DFT results

cubic TbBe$_{13}$ in Fm-3c, No. 226
functional: DFT-r2SCAN
intensity reflection coefficient at 450 nm: 43 %
intensity reflection coefficient at 550 nm: 48 %
intensity reflection coefficient at 633 nm: 48 %
intensity reflection coefficient at 650 nm: 48 %

Ca2Fe2O7 in Fd-3m
functional: r²SCAN+U
intensity reflection coefficient at 450 nm: 42 %
intensity reflection coefficient at 550 nm: 38 %
intensity reflection coefficient at 633 nm: 40 %
intensity reflection coefficient at 650 nm: 39 %

tetragonal SrPd$_{4}$In$_{8}$ in I4/mmm, No. 139
functional: DFT-r2SCAN
intensity reflection coefficient at 450 nm: 57 %
intensity reflection coefficient at 550 nm: 63 %
intensity reflection coefficient at 633 nm: 65 %
intensity reflection coefficient at 650 nm: 66 %

trigonal ScZr$_{3}$C$_{2}$Te$_{2}$ in P3m1, No. 156
functional: DFT-r2SCAN
intensity reflection coefficient at 450 nm: 36 %
intensity reflection coefficient at 550 nm: 37 %
intensity reflection coefficient at 633 nm: 42 %
intensity reflection coefficient at 650 nm: 43 %

LaMgPd4 in F-43m
functional: DFT-r2SCAN
intensity reflection coefficient at 450 nm: 49 %
intensity reflection coefficient at 550 nm: 62 %
intensity reflection coefficient at 633 nm: 52 %
intensity reflection coefficient at 650 nm: 52 %

AlB2-type VB2 in P6/mmm
functional: DFT-r2SCAN
intensity reflection coefficient at 450 nm: 50 %
intensity reflection coefficient at 550 nm: 47 %
intensity reflection coefficient at 633 nm: 60 %
intensity reflection coefficient at 650 nm: 63 %

rhombohedral Y$_{8}$Sn$_{3}$AsTe$_{4}$ in R-3m, No. 166
functional: r²SCAN+rVV10
intensity reflection coefficient at 450 nm: 34 %
intensity reflection coefficient at 550 nm: 37 %
intensity reflection coefficient at 633 nm: 38 %
intensity reflection coefficient at 650 nm: 38 %

orthorhombic W$_{5}$Mn in Cmmm, No. 65
functional: DFT-r2SCAN
intensity reflection coefficient at 450 nm: 53 %
intensity reflection coefficient at 550 nm: 57 %
intensity reflection coefficient at 633 nm: 61 %
intensity reflection coefficient at 650 nm: 62 %

tetragonal Y$_{4}$Ga$_{2}$C in I4/mmm, No. 139
functional: DFT-r2SCAN
intensity reflection coefficient at 450 nm: 48 %
intensity reflection coefficient at 550 nm: 49 %
intensity reflection coefficient at 633 nm: 56 %
intensity reflection coefficient at 650 nm: 56 %

rhombohedral Ta$_{2}$Mn$_{3}$Co in R-3m, No. 166
functional: DFT-r2SCAN
intensity reflection coefficient at 450 nm: 56 %
intensity reflection coefficient at 550 nm: 59 %
intensity reflection coefficient at 633 nm: 61 %
intensity reflection coefficient at 650 nm: 61 %

hexagonal WIrB$_{4}$ in P-6m2, No. 187
functional: DFT-r2SCAN
intensity reflection coefficient at 450 nm: 43 %
intensity reflection coefficient at 550 nm: 40 %
intensity reflection coefficient at 633 nm: 35 %
intensity reflection coefficient at 650 nm: 35 %

TbZn12 in I4/mmm
functional: DFT-r2SCAN
intensity reflection coefficient at 450 nm: 71 %
intensity reflection coefficient at 550 nm: 66 %
intensity reflection coefficient at 633 nm: 60 %
intensity reflection coefficient at 650 nm: 60 %